Simulation summary

* Cl6CsSnY [P312]: r2SCAN+rVV10 volume 36 Å³ per atom
* Rb2Te2Zn [Ibam]: DFT-HSE06 computed least direct gap 2.89 eV, computed band gap with spin-orbit coupling 2.66 eV
* Ag2GeMgS4 [I-4], F at the S position: r2SCAN with HSE06 band edges (remark: further charges may be stable) transition level above valence band (+1/-1) 1.56 eV, transition level below conduction band (+1/-1) 0.86 eV
* amorphous TiO2, Ru at the Ti position, site-averaged: DFT-HSE06 (remark: this method missed its lab check; a learned potential made the glass) vertical level above valence band (charge -1 to -2) 4.10 eV, vertical level below conduction band (charge -1 to -2) 0.15 eV, vertical level above valence band (charge -2 to -1) 2.62 eV, vertical level below conduction band (charge -2 to -1) 1.62 eV
* BaAg2Sn2 [I4/mmm], (001) surface, ending in half a plane of Ba over Sn: DFT-r2SCAN work function 2.4 eV
* Bi6O12Se [R-3]: DFT-HSE06 computed band gap 3.0 eV
* Ba2CaCr2O6 [I4/mmm], 600 K: r2SCAN+U median free path (heat carriers) 11 nm, median speed (heat carriers) 2.8 km/s, median lifetime (heat carriers) 4.0 ps
* boron subarsenide (AsB6): DFT-r2SCAN electron mass (in the ab plane) 0.48 m_e, electron mass (along c) 0.22 m_e